Computed values

- In2Zn2SrBa (space group No. 164): r²SCAN mass per unit volume 5.570 g/cc, ⟨d_NN⟩ 3.057 angstrom, cell length a 4.898 angstrom, unit-cell parameter c 8.397 angstrom, average distance from the In site to its 3 nearest neighbors 2.829 angstrom
- La15Al15HfSnO48 (space group R3): r²SCAN mass per unit volume 6.64 g/cc, formation energy with respect to competing phases 33 meV atom⁻¹, cohesive energy 6.77 eV per atom
- IrMn3B (space group No. 221): r²SCAN mass per unit volume 9.79 g/cc, formation energy with respect to competing phases 413 meV atom⁻¹, cohesive energy 4.62 eV per atom, Fermi-level density of states 0.59 per eV per atom
- CaZnOS (calcium zinc oxysulfide) (space group No. 186): r²SCAN mass per unit volume 3.70 g/cc, formation energy with respect to competing phases 8 meV atom⁻¹, cohesive energy 4.42 eV per atom; vs experimental value: density 3.66 g/cm³ (hexagonal, calculated from lattice parameters)
- MnCr4 (space group No. 87): r²SCAN mass per unit volume 6.50 g/cc
- Ga2ZnY3 (space group No. 139), ordered I4/mmm structure with 56% unlike-atom pairs: r²SCAN mass per unit volume 5.773 g/cc, ⟨d_NN⟩ 3.070 angstrom, cell length a 5.035 angstrom, unit-cell parameter c 21.40 angstrom
- non-crystalline In0.4Sn0.29Ge0.19Zn0.12Ox: r2SCAN+rVV10 (remark: a learned potential made the glass) dens. 6.21 g/cc
- SnTiO4 (space group No. 65): r²SCAN mass per unit volume 5.643 g/cc, ⟨d_NN⟩ 1.984 angstrom, cell length a 6.627 angstrom, cell length b 6.651 angstrom, unit-cell parameter c 3.079 angstrom, average distance from the Ti site to its 6 nearest neighbors 1.975 angstrom
- amorphous Al50Si24Zr14Hf12 oxynitride with 9% N: r2SCAN+rVV10 (remark: a learned potential made the glass) mass density ρ_m 4.143 g/cc, Young's modulus of elasticity 120.857 GPa, avg. CN of cations 4.723, average nearest-neighbor bond length 1.880 angstrom, formation energy E_f -3.064 eV per atom
- AgGa5O8 (space group F-43m): r2SCAN+rVV10 mass per unit volume 6.43 g/cc, formation energy with respect to competing phases 154 meV atom⁻¹, cohesive energy 4.74 eV per atom, Fermi-level density of states 0.04 per eV per atom
- Ag2Sr2SeSF2 (space group No. 160): r2SCAN+rVV10 mass per unit volume 5.47 g/cc, formation energy with respect to competing phases 72 meV atom⁻¹, cohesive energy 4.44 eV per atom
- non-crystalline In0.92Hf0.08Ox: r2SCAN+rVV10 (remark: a learned potential made the glass) mass density ρ_m 7.158 g/cc, Young's modulus of elasticity 114.440 GPa, avg. CN of cations 5.638, average nearest-neighbor bond length 2.155 angstrom, formation energy E_f -1.974 eV per atom